{"formula": "Au2Rb6OF", "sg": "R-3m, no. 166", "xc": "r2SCAN+rVV10", "energy above hull [meV/atom]": 18, "cohesive energy [eV/atom]": 2.65, "states at Fermi level [per eV per atom]": 0.39, "unenhanced Sommerfeld coefficient [mJ/(mol K²)]": 9.1, "density [g/cm³]": 4.86, "formation energy with spin-orbit coupling [eV/atom]": -0.991}
{"formula": "RuMoNb3", "sg": "Cmcm, no. 63", "xc": "r2SCAN", "energy above hull [meV/atom]": 0.0, "cohesive energy [eV/atom]": 6.50, "states at Fermi level [per eV per atom]": 0.43, "unenhanced Sommerfeld coefficient [mJ/(mol K²)]": 5.10, "density [g/cm³]": 9.53}
{"formula": "Sc6NiRu5", "sg": "Immm", "xc": "r2SCAN", "energy above hull [meV/atom]": 0.0, "cohesive energy [eV/atom]": 5.61, "states at Fermi level [per eV per atom]": 0.54, "unenhanced Sommerfeld coefficient [mJ/(mol K²)]": 15.4, "density [g/cm³]": 7.14}
{"formula": "IrEuKH6", "sg": "F-43m, no. 216", "xc": "r2SCAN", "isochoric heat capacity (50 K) [J/(mol K)]": 37.8, "isochoric heat capacity (100 K) [J/(mol K)]": 62.1, "isochoric heat capacity (200 K) [J/(mol K)]": 86.4, "isochoric heat capacity (298 K) [J/(mol K)]": 110.7, "isochoric heat capacity (600 K) [J/(mol K)]": 162.0, "isochoric heat capacity (1000 K) [J/(mol K)]": 193.5}
{"formula": "Cd2OTe", "sg": "I-42d", "xc": "r2SCAN", "vibrational entropy (50 K) [J/(mol K)]": 30.0, "vibrational entropy (100 K) [J/(mol K)]": 67.2, "vibrational entropy (200 K) [J/(mol K)]": 119.6, "vibrational entropy (298 K) [J/(mol K)]": 154.8, "vibrational entropy (600 K) [J/(mol K)]": 221.6, "vibrational entropy (1000 K) [J/(mol K)]": 272.0}
{"formula": "HfTeH2", "sg": "R3m, no. 160", "xc": "PET-OMAD-S (machine-learned potential)", "lowest optical phonon at the zone centre (negative if imaginary) [cm⁻¹]": 148.1, "mean linear thermal expansion coefficient at 300 K [10⁻⁶/K]": 9.791, "thermal expansion coefficient across the c axis at 300 K [10⁻⁶/K]": 2.988, "thermal expansion coefficient along the c axis at 300 K [10⁻⁶/K]": 23.40, "mean Grüneisen parameter at 300 K": 1.502, "heat capacity at constant pressure at 300 K [J/(mol K)]": 59.92}
{"formula": "Pt2Ag3Ti3", "sg": "R-3m, no. 166", "xc": "PBEsol+DMFT", "electronic heat capacity coefficient γ [mJ/(mol K²)]": 32.752}
{"formula": "Rh3ZrSc2", "sg": "Cmmm, no. 65", "xc": "r2SCAN", "energy above hull [meV/atom]": 21, "cohesive energy [eV/atom]": 6.00, "states at Fermi level [per eV per atom]": 0.71, "unenhanced Sommerfeld coefficient [mJ/(mol K²)]": 9.96, "density [g/cm³]": 7.98}
{"formula": "Ir4RhTi5", "sg": "P4/mmm, no. 123", "xc": "r2SCAN", "energy above hull [meV/atom]": 27, "cohesive energy [eV/atom]": 6.64, "states at Fermi level [per eV per atom]": 0.94, "unenhanced Sommerfeld coefficient [mJ/(mol K²)]": 22.1, "density [g/cm³]": 12.44, "formation energy with spin-orbit coupling [eV/atom]": -0.900}
{"formula": "InAl2P2Bi", "sg": "Cm, no. 8", "xc": "PET-OMAD-S (machine-learned potential)", "lowest optical phonon at the zone centre (negative if imaginary) [cm⁻¹]": 52.42, "mean linear thermal expansion coefficient at 300 K [10⁻⁶/K]": 2.747, "mean Grüneisen parameter at 300 K": 0.339, "heat capacity at constant pressure at 300 K [J/(mol K)]": 133.68, "entropy at 298.15 K [J/(mol K)]": 190.26}
{"formula": "Y2Ga5", "sg": "C2/m", "xc": "r2SCAN", "energy above hull [meV/atom]": 0.0, "cohesive energy [eV/atom]": 3.87, "states at Fermi level [per eV per atom]": 0.24, "unenhanced Sommerfeld coefficient [mJ/(mol K²)]": 3.99, "density [g/cm³]": 6.22}
{"formula": "SrCo3C4O12", "sg": "R3, no. 146", "xc": "r2SCAN+U", "vibrational entropy (50 K) [J/(mol K)]": 26, "vibrational entropy (100 K) [J/(mol K)]": 94, "vibrational entropy (200 K) [J/(mol K)]": 234, "vibrational entropy (298 K) [J/(mol K)]": 348, "vibrational entropy (600 K) [J/(mol K)]": 604, "vibrational entropy (1000 K) [J/(mol K)]": 828}